{"compound": "tetragonal AcTeSe", "space_group": "P4/nmm, #129", "system": "wavelength: 1064, thickness: 10", "method": "r2SCAN meta-GGA", "minimum principal-axis plasma energy ħω_p,min [eV]": 0.65, "second-highest principal plasma energy divided by the highest": 1, "transparency bandwidth above the lowest plasmon energy [eV]": 0.56, "R at 1064 nm [%]": 71, "quasi-static Q_LSPR (−ε1/ε2) at 1064 nm": 6.45, "L*": 61}
{"compound": "tetragonal CaMgCd", "space_group": "P4/nmm, #129", "system": "wavelength: 1000, thickness: 10", "method": "DFT (PBEsol)", "minimum principal-axis plasma energy ħω_p,min [eV]": 3.89, "second-highest principal plasma energy divided by the highest": 1, "R at 1000 nm [%]": 77, "quasi-static Q_LSPR (−ε1/ε2) at 1000 nm": 0.78, "L*": 88, "colour coordinate a*": 1}
{"compound": "Na2RhSb", "space_group": "F-43m", "method": "r2SCAN meta-GGA", "minimum principal-axis plasma energy ħω_p,min [eV]": 5.17, "α_sol (flat surface) [%]": 42, "quasi-static Q_LSPR (−ε1/ε2) at 633 nm": 1.20, "R at 633 nm [%]": 66, "luminous transmittance in daylight (10 nm film) [%]": 71, "difference in %R between polarizations (λ = 633 nm) [points]": 0}
{"compound": "tetragonal BaAg₂Sn₂", "space_group": "I4/mmm, #139", "method": "r2SCAN meta-GGA", "minimum principal-axis plasma energy ħω_p,min [eV]": 4.64, "second-highest principal plasma energy divided by the highest": 0.77}
{"compound": "CoSe2Cl2", "space_group": "P2/m", "system": "wavelength: 2000, thickness: 10", "method": "r2SCAN+rVV10", "minimum principal-axis plasma energy ħω_p,min [eV]": 0.13, "R at 2000 nm [%]": 52, "quasi-static Q_LSPR (−ε1/ε2) at 2000 nm": 1.39, "L*": 63, "colour coordinate a*": 1, "colour coordinate b*": 5}
{"compound": "rhombohedral LiMoO₃", "space_group": "R3c, #161", "method": "r2SCAN meta-GGA", "minimum principal-axis plasma energy ħω_p,min [eV]": 4.39, "α_sol (flat surface) [%]": 49, "quasi-static Q_LSPR (−ε1/ε2) at 633 nm": 0.70, "R at 633 nm [%]": 34, "luminous transmittance in daylight (10 nm film) [%]": 93, "difference in %R between polarizations (λ = 633 nm) [points]": 45}
{"compound": "triclinic LiInI", "space_group": "P1̄, #2", "system": "wavelength: 633, thickness: 10", "method": "r2SCAN meta-GGA", "minimum principal-axis plasma energy ħω_p,min [eV]": 0.03, "transparency bandwidth above the lowest plasmon energy [eV]": 1.48, "R at 633 nm [%]": 47, "quasi-static Q_LSPR (−ε1/ε2) at 633 nm": 0.23, "L*": 79, "colour coordinate a*": -6}
{"compound": "tetragonal MgPd₂Cd₂", "space_group": "I4/mmm, #139", "system": "wavelength: 633, thickness: 10", "method": "DFT (PBEsol)", "minimum principal-axis plasma energy ħω_p,min [eV]": 6.88, "second-highest principal plasma energy divided by the highest": 0.95, "R at 633 nm [%]": 67, "quasi-static Q_LSPR (−ε1/ε2) at 633 nm": 1.18, "L*": 80, "colour coordinate a*": 5}
{"compound": "tetragonal CsNa₄Bi₄", "space_group": "P4/mmm, #123", "method": "r2SCAN+rVV10", "minimum principal-axis plasma energy ħω_p,min [eV]": 1.84, "α_sol (flat surface) [%]": 28, "quasi-static Q_LSPR (−ε1/ε2) at 555 nm": 1.74, "R at 555 nm [%]": 74, "difference in %R between polarizations (λ = 555 nm) [points]": 59}
{"compound": "trigonal Sn₅Sb₄Te₃", "space_group": "P3m1, #156", "system": "wavelength: 633, thickness: 10", "method": "r2SCAN meta-GGA", "minimum principal-axis plasma energy ħω_p,min [eV]": 4.22, "second-highest principal plasma energy divided by the highest": 1, "R at 633 nm [%]": 77, "quasi-static Q_LSPR (−ε1/ε2) at 633 nm": 0.81, "L*": 91, "colour coordinate a*": -1}
{"compound": "ScTiSi", "space_group": "P4/nmm", "system": "wavelength: 633, thickness: 10", "method": "DFT (PBEsol)", "minimum principal-axis plasma energy ħω_p,min [eV]": 1.81, "R at 633 nm [%]": 56, "quasi-static Q_LSPR (−ε1/ε2) at 633 nm": 0.00, "L*": 79, "colour coordinate a*": 3, "colour coordinate b*": 1}
{"compound": "tetragonal Au₄Sn₅", "space_group": "I4/m, #87", "system": "wavelength: 633, thickness: 10", "method": "DFT (PBEsol)", "minimum principal-axis plasma energy ħω_p,min [eV]": 4.73, "R at 633 nm [%]": 72, "quasi-static Q_LSPR (−ε1/ε2) at 633 nm": 0.69, "L*": 88, "colour coordinate a*": 0.00, "colour coordinate b*": 1}
{"compound": "cubic PaAs", "space_group": "Fm3̄m, #225", "system": "wavelength: 633, thickness: 10", "method": "r2SCAN meta-GGA", "minimum principal-axis plasma energy ħω_p,min [eV]": 2.61, "R at 633 nm [%]": 25, "quasi-static Q_LSPR (−ε1/ε2) at 633 nm": 0.00, "L*": 59, "colour coordinate a*": 4, "colour coordinate b*": -16}
{"compound": "orthorhombic Li₁₈Cu₅Cl₁₅", "space_group": "Amm2, #38", "method": "r2SCAN meta-GGA", "minimum principal-axis plasma energy ħω_p,min [eV]": 0.00, "α_sol (flat surface) [%]": 68, "second-highest principal plasma energy divided by the highest": 0.99}
{"compound": "tetragonal Na₄AuCd", "space_group": "I422, #97", "system": "wavelength: 633, thickness: 10", "method": "DFT (PBEsol)", "minimum principal-axis plasma energy ħω_p,min [eV]": 4.72, "R at 633 nm [%]": 82, "quasi-static Q_LSPR (−ε1/ε2) at 633 nm": 3.29, "L*": 89, "colour coordinate a*": 1, "colour coordinate b*": 11}
{"compound": "BaRh2Al2", "space_group": "I4/mmm", "system": "wavelength: 633, thickness: 10", "method": "DFT (PBEsol)", "minimum principal-axis plasma energy ħω_p,min [eV]": 4.36, "R at 633 nm [%]": 56, "quasi-static Q_LSPR (−ε1/ε2) at 633 nm": 0.11, "L*": 80, "colour coordinate a*": 2, "colour coordinate b*": -3}
{"compound": "cubic zirconium dodecaboride (ZrB₁₂)", "space_group": "Fm3̄m, #225", "system": "wavelength: 633, thickness: 10", "method": "r2SCAN meta-GGA", "minimum principal-axis plasma energy ħω_p,min [eV]": 6.63, "transparency bandwidth above the lowest plasmon energy [eV]": 0.00, "R at 633 nm [%]": 27, "quasi-static Q_LSPR (−ε1/ε2) at 633 nm": 0.09, "L*": 56, "colour coordinate a*": 2}
{"compound": "hexagonal Zr₂SnN", "space_group": "P6₃/mmc, #194", "system": "wavelength: 633, thickness: 10", "method": "r2SCAN+rVV10", "minimum principal-axis plasma energy ħω_p,min [eV]": 3.47, "R at 633 nm [%]": 50, "quasi-static Q_LSPR (−ε1/ε2) at 633 nm": 0.00, "L*": 78, "colour coordinate a*": -1, "colour coordinate b*": -4}
{"compound": "RbHfSe2", "space_group": "R-3m", "method": "r2SCAN+rVV10", "minimum principal-axis plasma energy ħω_p,min [eV]": 1.16, "α_sol (flat surface) [%]": 63, "quasi-static Q_LSPR (−ε1/ε2) at 633 nm": 0.00, "R at 633 nm [%]": 15, "VLT of a 10 nm film [%]": 66}
{"compound": "hexagonal LiLuI₃", "space_group": "P6₃22, #182", "method": "r2SCAN+rVV10", "minimum principal-axis plasma energy ħω_p,min [eV]": 1.14, "α_sol (flat surface) [%]": 76}
{"compound": "tetragonal Sr₃RhSi", "space_group": "P4/nmm, #129", "system": "wavelength: 633, thickness: 10", "method": "DFT (PBEsol)", "minimum principal-axis plasma energy ħω_p,min [eV]": 1.51, "second-highest principal plasma energy divided by the highest": 1, "R at 633 nm [%]": 61, "quasi-static Q_LSPR (−ε1/ε2) at 633 nm": 0.72, "L*": 79, "colour coordinate a*": 0.00}
{"compound": "tetragonal KSrNb₂O₆", "space_group": "P4/mmm, #123", "method": "r2SCAN meta-GGA", "minimum principal-axis plasma energy ħω_p,min [eV]": 3.70, "α_sol (flat surface) [%]": 54}
{"compound": "BaOsO3", "space_group": "Pm-3m", "method": "r2SCAN meta-GGA", "minimum principal-axis plasma energy ħω_p,min [eV]": 0.54, "α_sol (flat surface) [%]": 57}
{"compound": "Cu3Te2Se", "space_group": "Pmm2", "method": "r2SCAN+rVV10", "minimum principal-axis plasma energy ħω_p,min [eV]": 1.02, "α_sol (flat surface) [%]": 51, "quasi-static Q_LSPR (−ε1/ε2) at 633 nm": 0.56, "R at 633 nm [%]": 46, "luminous transmittance in daylight (10 nm film) [%]": 71, "difference in %R between polarizations (λ = 633 nm) [points]": 53}
{"compound": "hexagonal NaLi₂Cu₂P₂", "space_group": "P6₃mc, #186", "method": "r2SCAN meta-GGA", "minimum principal-axis plasma energy ħω_p,min [eV]": 0.25, "α_sol (flat surface) [%]": 54, "quasi-static Q_LSPR (−ε1/ε2) at 633 nm": 0.00, "R at 633 nm [%]": 12, "luminous transmittance in daylight (10 nm film) [%]": 64, "difference in %R between polarizations (λ = 633 nm) [points]": 18}
{"compound": "NaLi5Sn2", "space_group": "R3m", "system": "wavelength: 633, thickness: 10", "method": "DFT (PBEsol)", "minimum principal-axis plasma energy ħω_p,min [eV]": 4.34, "second-highest principal plasma energy divided by the highest": 1, "transparency bandwidth above the lowest plasmon energy [eV]": 0.00, "R at 633 nm [%]": 10, "quasi-static Q_LSPR (−ε1/ε2) at 633 nm": 0.00, "L*": 59}
{"compound": "trigonal Ca₂Tl₈N", "space_group": "P3̄m1, #164", "system": "wavelength: 633, thickness: 10", "method": "r2SCAN+rVV10", "minimum principal-axis plasma energy ħω_p,min [eV]": 1.40, "R at 633 nm [%]": 75, "quasi-static Q_LSPR (−ε1/ε2) at 633 nm": 0.99, "L*": 88, "colour coordinate a*": 2, "colour coordinate b*": -3}
{"compound": "monoclinic YCCl", "space_group": "C2/m, #12", "method": "r2SCAN+rVV10", "minimum principal-axis plasma energy ħω_p,min [eV]": 0.38, "α_sol (flat surface) [%]": 52, "quasi-static Q_LSPR (−ε1/ε2) at 633 nm": 0.00, "R at 633 nm [%]": 37}
{"compound": "hexagonal CaCuSi", "space_group": "P6̄m2, #187", "method": "r2SCAN meta-GGA", "minimum principal-axis plasma energy ħω_p,min [eV]": 3.83, "α_sol (flat surface) [%]": 40, "quasi-static Q_LSPR (−ε1/ε2) at 555 nm": 0.63, "R at 555 nm [%]": 67, "difference in %R between polarizations (λ = 555 nm) [points]": 36}
{"compound": "hexagonal LaAgCd", "space_group": "P6̄m2, #187", "system": "wavelength: 633, thickness: 10", "method": "r2SCAN meta-GGA", "minimum principal-axis plasma energy ħω_p,min [eV]": 3.56, "transparency bandwidth above the lowest plasmon energy [eV]": 0.00, "R at 633 nm [%]": 71, "quasi-static Q_LSPR (−ε1/ε2) at 633 nm": 1.01, "L*": 84, "colour coordinate a*": 2}
{"compound": "trigonal Lu₃H₂Br₄", "space_group": "P3̄m1, #164", "method": "r2SCAN+rVV10", "minimum principal-axis plasma energy ħω_p,min [eV]": 0.12, "α_sol (flat surface) [%]": 72, "quasi-static Q_LSPR (−ε1/ε2) at 633 nm": 0.00, "R at 633 nm [%]": 17, "VLT of a 10 nm film [%]": 71}
{"compound": "cubic SrGa", "space_group": "Pm3̄m, #221", "system": "wavelength: 633, thickness: 10", "method": "r2SCAN meta-GGA", "minimum principal-axis plasma energy ħω_p,min [eV]": 5.79, "lowest plasmon energy [eV]": 5.36, "transparency bandwidth above the lowest plasmon energy [eV]": 0.00, "R at 633 nm [%]": 61, "quasi-static Q_LSPR (−ε1/ε2) at 633 nm": 0.52, "L*": 81}